Computed values

[SevenNet-l3i5 (machine-learned potential)] CsK3Au2Bi2 in Pm (remark: doubtful: it relaxed to a cell whose proportions differ from the given one's by over 8%): cell volume = 315.4 Å³, number of formula units Z = 1
[OFR2] NbAu2 in P6/mmm: unit-cell volume (3 atoms) = 50.85 Å³, volume per atom = 16.95 Å³
[r²SCAN+D4] Al2ZrTe6 in Pm: volume of the unit cell (9 atoms) = 308.7 Å³
[SevenNet-0 (machine-learned potential)] β-AlGaO3: volume of the unit cell = 203.6 Å³, number of formula units Z = 4
[TPSS] CdMgSTe in Pmm2: cell volume (4 atoms) = 117.7 Å³, volume per atom = 29.42 Å³
[MACE-MPA-0 (machine-learned potential)] Nb2TiVO8 in Cm: volume of the unit cell = 323.3 Å³, number of atoms in the cell = 24
[r2SCAN] FeP4 in C2/c: volume of the unit cell (Z = 4) = 290.6 Å³
[SevenNet-0+D3(BJ) (machine-learned potential)] Ca4SiGe in P4/mmm: unit cell volume = 177.1 Å³, number of formula units Z = 1, volume per atom = 29.52 Å³